First-principles data

r²SCAN run on Zr4SnC2S (space group No. 187) finished: E above hull = 0.0 meV per atom, cohesion energy = 6.74 eV atom⁻¹, electronic DOS g(EF) = 0.38 per eV per atom, unrenormalised electronic heat capacity coefficient = 7.04 mJ/(mol K²), crystallographic density Dx = 6.67 g cm⁻³, SOC-corrected formation energy = -1.217 eV atom⁻¹